Calculated properties

Hf$_{3}$ZnO (Cmcm) | r2SCAN meta-GGA | unit cell volume (Z = 4): 323.5 Å³
Au3CdNiSe4 (P-43m) | SevenNet-0 (machine-learned potential) | unit cell volume: 232.9 Å³ | number of formula units Z: 1